First-principles data

Formula	Symmetry	Case	Functional	Result
SrRh3Ga2	P6/mmm	-	r²SCAN	reflectance (450 nm) 52 %; reflectance (550 nm) 60 %; reflectance (633 nm) 58 %; reflectance (650 nm) 57 %
K2NaH3F6	C2/m	-	HSE06+BSE	binding energy of the lowest direct exciton 2.353 eV; energy of the lowest bright exciton 6.846 eV; refractive index at 589 nm with excitons 1.364
NiAs-type cobalt monoantimonide	-	-	r²SCAN	vibrational free energy (50 K) 30 meV/atom; vibrational free energy (100 K) 26 meV/atom; vibrational free energy (200 K) 8 meV/atom; vibrational free energy (298 K) -22 meV/atom; vibrational free energy (600 K) -155 meV/atom; vibrational free energy (1000 K) -392 meV/atom
P-3m1 MgBe2N2 (10-11)/I-42d AgAlTe2 (101) interface	-	-	r2SCAN+rVV10	work of separation 0.443 J/m²; shortest distance across 1.89 Å; interface dipole -1.31 eV
SrPS4	P-1	-	HSE	electronic permittivity 4.37; refractive index 2.09; birefringence 0.179; reflectance below the gap 0.124; electronic polarisability 18.8 Å³ per formula unit
Ag2SiS3	P2_1/c	(001) slab, outermost layer a half layer of Ag, subsurface 2 S, Ag, S, 2 Si, S, Ag, 2 S, 2 Ag and 2 S	r²SCAN	surface energy 0.22 J/m2
Y3Ni2In3	P-62m	-	r²SCAN	bulk modulus 78 GPa
Cd2ZnSe2S	Cmc21	-	r²SCAN	lattice thermal conductivity in its best direction at 300 K by the Boltzmann equation in r2SCAN 5.68 W/(m K)
TiNb3Te3I5	Cm	-	r2SCAN+rVV10	shear modulus 18 GPa; Young's modulus 44 GPa
NbAlB	Cmcm	-	r²SCAN	plasma frequency 4.75 eV; rms Fermi velocity 5.35 ×10⁵ m/s; resistivity times mean free path 12.6 ×10⁻¹⁶ Ω m²; lowest plasma frequency 2.60 eV; highest plasma frequency 5.84 eV; resistivity times mean free path along best axis 9.19 ×10⁻¹⁶ Ω m²
RbPtUTe3	Cmcm	-	r2SCAN+rVV10	states at the Fermi level 0.37 per eV per atom
SiPN3	Cc	T/K = 600	r²SCAN	lattice thermal conductivity 38 W/(m K); isotopically pure lattice thermal conductivity 38 W/(m K); lattice thermal conductivity in 100 nm grains 18 W/(m K); lattice thermal diffusivity 13 mm²/s; isochoric heat capacity 2.98 MJ/(m³ K); heat capacity weighted anharmonic linewidth percent of frequency 0.89
Na3Pa2NpSe6	C2/m	-	r2SCAN+rVV10	states at Fermi level with spin-orbit coupling 0.35 per eV per atom
Y3Pt2Ni	P2_1/m	-	HSE	density of states within about 0.4 eV of the Fermi level 0.531 states/eV per atom
SnZrO3	Amm2	-	HSE06+BSE	reflectance at 589 nm 20.40 %; refractive index at 589 nm 2.647
C9H8MgN2O6	Cc	-	r2SCAN+rVV10	energy above hull 147 meV/atom; cohesive energy 5.21 eV/atom; density 1.79 g/cm³